Computed values

LaIrGe2 (space group Immm) by r²SCAN → electronic density of states N(EF) with SO coupling 0.44 per eV per atom
KHf(CO3)(PO4) (space group P21) by r²SCAN → magnitude of e²qQ/h at the Hf site 943 MHz, frequency of the uppermost Hf NQR line 189 MHz, electric field gradient (EFG) Vzz at carbon nuclei 2.71 ×10²¹ V/m², carbon electric field gradient (EFG) asymmetry parameter 0.67, electric field gradient (EFG) Vzz at phosphorus nuclei -0.83 ×10²¹ V/m², phosphorus electric field gradient (EFG) asymmetry parameter 0.67
gamma-SeO2 (space group Pmc21) by HSE06+D3 → computed band gap 5.25 eV
tetragonal AgPt5 (space group P4/mmm, No. 123) by HSE12 → min. optical phonon freq. at Γ (imag. as negative) 38.77 cm^-1
trigonal AlSe3Si (space group P-31m, No. 162) by r2SCAN and r2SCAN+rVV10 → wavenumber of the highest-lying longitudinal polar phonon 448 cm^-1
orthorhombic ordered BaSe0.8S0.2 (space group Immm, No. 71), Ba-site vacancy (V_Ba), at (0, 0, 0), Wyckoff 2a by r2SCAN+rVV10 with HSE06 band edges (remark: further charges may be stable) → E_ZPL (electron capture, initial charge -1) 2.01 eV, dFC (electron capture, initial charge state -1) 0.40 eV, ⟨ħω⟩ (e⁻ capture, initial q = -1) 16 meV, lower limit on the Huang–Rhys factor for electron capture by a center of charge -1 24.3, classical activation energy for non-radiative electron capture by a centre of charge -1 1.63 eV, peak photon energy emitted if electron capture by the -1 charge state is radiative 1.61 eV
NiInGa2 (space group Cmcm) by r²SCAN → interband contribution to ε2 at 0.5 eV 51, interband contribution to ε2 at 0.75 eV 49, interband contribution to ε2 at 1 eV 58, interband contribution to ε2 at 1.25 eV 50, interband contribution to ε2 at 1.5 eV 44, interband contribution to ε2 at 2 eV 34
rhombohedral Al3CrTa2 (space group R-3m, No. 166) by r²SCAN → electronic density of states N(EF) with SO coupling 0.49 per eV per atom, cohesive energy with SOC 5.15 eV atom⁻¹
rhombohedral AlPSeZn (space group R3m, No. 160), conduction-band electrons by r2SCAN with spin–orbit coupling → peak relaxation-time-normalized power factor at 600 K with S at least 100 μV K⁻¹ in absolute value 28 ×10¹⁰ W/(m K² s)
CaGaIrO6 (space group P-31c) by r²SCAN → ΔEf -1.59 eV atom⁻¹
cubic NaCl(100)/tetragonal Na2HgO2(001) by r2SCAN+rVV10 → work of separation W_sep 0.274 J/m², shortest interatomic distance across the interface 2.32 Å, interfacial dipole energy 0.477 eV
hexagonal AlInO3 (space group P63/mmc, No. 194) by r²SCAN → temperature coefficient of the valence band edge at 300 K (fixed lattice) 0.34 meV/K, ZPR_v at fixed lattice constants 303 meV, VBM renormalization at 300 K without thermal expansion 347 meV